First-principles data

FeS (iron(II) sulfide) [Imm2] by r2SCAN+rVV10 -> magnetic moment 0.0 μB/atom
Nb₅Be₂Si [I4/mcm] by r²SCAN -> magnetic moment 0.0 μB/atom
B2 LuZn by r²SCAN -> magnetic moment 0.0 μB/atom
MnTe₂ (manganese ditelluride) [Pa-3] by PBE -> magnetic moment 0.0 μB/atom
Zr₆WSb₂ [P-62m] by PBEsol -> magnetic moment 0.0 μB/atom
Co₂PdF₆ [P4₂/mnm] by r2SCAN+U -> magnetic moment 0.0 μB/atom
BaLa4NiSe4 [R-3m] by r2SCAN+rVV10 -> magnetic moment 0.0 μB/atom
ScMgAl₂B₂C₂ [P3m1] by r²SCAN -> magnetic moment 0.0 μB/atom
TmRh6P4 [P-6] by r²SCAN (remark: 4f moments left out) -> magnetic moment 0.0 μB/atom
LiSr₂PdH₅ [Pmmm] by r2SCAN+rVV10 -> magnetic moment 0.0 μB/atom
elpasolite Cs₂NaLuCl₆ [Fm-3m] by r2SCAN+rVV10 -> magnetic moment 0.0 μB/atom
CsCoTe₂ [P-1] by r2SCAN+rVV10 -> magnetic moment 0.0 μB/atom